AuNa2Ag (space group I-4m2); PBEsol; theoretical band gap: 0.00 eV
HfNiSn half-Heusler; vdW-DF2; theoretical band gap: 0.37 eV [experimental value: band gap = 0.22 eV (half-Heusler, approximate, undoped)]
Pb2Cr3As2O2 (space group I-4m2), biaxially strained by -2% in the (001) plane; HSE06 (remark: doubtful); theoretical band gap: 0.00 eV
Rb5AuO2Se (space group P4/mmm); HSE06; theoretical band gap: 2.45 eV
SnI2 (space group P3m1), in the PbI2 lattice; GW (G0W0 from PBEsol); theoretical band gap: 2.67 eV [experimental value: unstrained SnI2 (C2/m): band gap = 2.4 eV]
Na2Cm2Ti3O10 (space group I4/mmm); HSE06; theoretical band gap: 3.53 eV
Au2AgIn (space group I-4m2); HSE06; theoretical band gap: 0.00 eV
Au3SiBi (space group Pmn2_1); HSE06; theoretical band gap: 0.00 eV
PdAl4F15 (space group P-1); HSE06; theoretical band gap: 2.77 eV
C8H13Cl2N5O4Zn (space group P-1); HSE06; theoretical band gap: 4.33 eV
LaRuCo2 (space group R3m); PBEsol+DMFT; theoretical band gap: 0.00 eV
BaSrCaMgCd2Sb2As2 (space group Cm), 1/1 SL; HLE16; theoretical band gap: 1.08 eV
CrOCl, sheet, -0.5% uniaxial strain in its plane, at right angles to a shortest lattice vector; LAK; theoretical band gap: 1.86 eV
K2CaCl4 (space group C2/m); GW (G0W0 from r2SCAN); theoretical band gap: 8.17 eV
ordered Ge1.5Si1.5N4 (space group R3), +3% uniaxial strain parallel to [0001]; HSE06; theoretical band gap: 4.42 eV
Sc4SiTe3 (space group I4/mmm); HSE06; theoretical band gap: 0.00 eV
Pd13S2 (space group P-1); r2SCAN; theoretical band gap: 0.00 eV
PbSiO4 (space group P3121); HSE06; theoretical band gap: 3.02 eV
La3Ti4O12 (space group Pnma); r2SCAN+U; theoretical band gap: 0.18 eV
Ca(VxAl1−x)2O4 (x = 0.25) (space group Pnma), random solid solution; HSE06; theoretical band gap: 3.08 eV
CoVSe4 (space group Cm); HSE06; theoretical band gap: 0.00 eV
VCu3 (space group Pmmn); LDA; theoretical band gap: 0.00 eV
K2CaSnO4 (space group Pbcm); HSE06; theoretical band gap: 4.44 eV
MgVO2 (space group Fd-3m); HSE06; theoretical band gap: 3.03 eV